Simulation summary

With HSE06 + SOC, we obtain for the interface of ZnTe₀.₈₇₅S₀.₁₂₅ with Hg₀.₅₆₂₅Zn₀.₄₃₇₅S₀.₆₈₇₅Se₀.₃₁₂₅ on a (110) InP substrate a CBO (second layer relative to the first layer) of -1.696 eV, a VBO (first layer relative to the second layer) of 0.782 eV, a computed energy gap of the first layer of 1.898 eV and a computed energy gap of the second layer of 0.984 eV.
With HSE06 + SOC, we obtain for In0.0625Ga0.9375P/AlP on AlP(001) a CBO (second layer relative to the first layer) of -0.579 eV, a VBO (first layer relative to the second layer) of 0.621 eV, a computed energy gap of the first layer of 2.208 eV and a computed energy gap of the second layer of 2.250 eV.
With HSE06 + SOC, we obtain for In0.1875Al0.8125As0.5P0.5/In0.3125Al0.6875As0.3125P0.6875 on AlAs0.9375Sb0.0625(110) a CBO (second layer relative to the first layer) of -0.004 eV, a VBO (first layer relative to the second layer) of 0.027 eV, a computed energy gap of the first layer of 2.024 eV and a computed energy gap of the second layer of 2.046 eV.
With a dielectric-dependent hybrid + SOC, we obtain for LaScO3/La0.5Bi0.5ScO3 on GdScO3(001) (remark: this method failed a lab check: barrier for electrons) a CBO (second layer relative to the first layer) of -1.62 eV.
With HSE06 + SOC, we obtain for Zn0.125Mg0.875S/ZnS0.75Se0.25 on Zn0.125Mg0.875S(001) a CBO (second layer relative to the first layer) of -0.342 eV, a VBO (first layer relative to the second layer) of -1.163 eV, a computed energy gap of the first layer of 4.291 eV and a computed energy gap of the second layer of 2.785 eV.
Calculations on the interface of InSb₀.₃₇₅P₀.₆₂₅ with InSb₀.₅P₀.₅ on a (001) GaSb substrate with HSE06 + SOC yield a CBO (second layer relative to the first layer) of 0.059 eV, a VBO (first layer relative to the second layer) of -0.107 eV, a computed energy gap of the first layer of 0.531 eV and a computed energy gap of the second layer of 0.483 eV.
Calculations on the interface of yttrium scandate with Na0.5K0.5TaO3 on a (001) Na0.5K0.5TaO3 substrate with a dielectric-dependent hybrid + SOC (remark: this method failed a lab check: barrier for electrons) yield a CBO (second layer relative to the first layer) of -2.923 eV.
With a dielectric-dependent hybrid + SOC, we obtain for the interface of β-Ga₁.₇₅Al₀.₂₅O₃ with β-Ga₂O₃ on a (010) β-AlIn₀.₅Ga₀.₅O₃ substrate a CBO (second layer relative to the first layer) of -0.229 eV, a computed energy gap of the first layer of 5.13 eV and a computed energy gap of the second layer of 4.93 eV.
Calculations on the interface of Y₀.₅La₀.₅ScO₃ with potassium tantalate on a (001) KTaO₃ substrate with a dielectric-dependent hybrid + SOC (remark: this method failed a lab check: barrier for electrons) yield a CBO (second layer relative to the first layer) of -2.59 eV.
Calculations on the interface of Ca₀.₅Sr₀.₅TiO₃ with potassium tantalate on a (001) KTa₀.₅Sb₀.₅O₃ substrate with a dielectric-dependent hybrid + SOC (remark: this method failed a lab check: barrier for electrons) yield a CBO (second layer relative to the first layer) of -0.192 eV.
With HSE06 + SOC, we obtain for the interface of In₀.₅₆₂₅Al₀.₄₃₇₅As₀.₄₃₇₅P₀.₅₆₂₅ with Al₀.₃₇₅In₀.₆₂₅P on a (001) GaAs substrate a CBO (second layer relative to the first layer) of 0.009 eV, a VBO (first layer relative to the second layer) of 0.275 eV, a computed energy gap of the first layer of 1.901 eV and a computed energy gap of the second layer of 2.185 eV.
Calculations on the interface of lanthanum indate with strontium stannate on a (001) LaInO₃ substrate with a dielectric-dependent hybrid + SOC (remark: this method failed a lab check: barrier for electrons) yield a CBO (second layer relative to the first layer) of -1.49 eV.